crystal; symmetry; functional; remark; total magnetic moment [μB per formula unit]
FeMn2TiO6; R3, No. 146; r2SCAN; another spin order may be lower; 6.0
V3B2S2; P-3m1, No. 164; PBE; -; 0.00
YAlCO; P63mc; HSE06; -; 0.00
Cu2Al2HfSnO8; Imm2, No. 44; r2SCAN; -; 0.4
NaV2O5; Pmmn, No. 59; r²SCAN+U; in its own antiferromagnetic order; 0.00
Nb2SnB; P63/mmc, No. 194; PBEsol; -; 0.00
YSb; P-6m2, No. 187; r2SCAN; -; 0.00
Zn2(N3)N; Pna21; r2SCAN; -; 0.00
CoGaGe; P4/nmm, No. 129; WC; -; 0.42
BaPdS6; P42/m, No. 84; r²SCAN+rVV10; -; 0.00
Ni6GeO8; Fm-3m, No. 225; r²SCAN+U; -; 0.00
La4CuPtO8; Cmmm, No. 65; HSE03; another spin order may be lower; 1.00